Computed values

(001) SbAsSe₃ surface (Pnma, #62) by the study of adsorption in HSE06+D4 (starting from r2SCAN+rVV10's structures) -> CO adsorption energy (HSE06+D4) -0.20 eV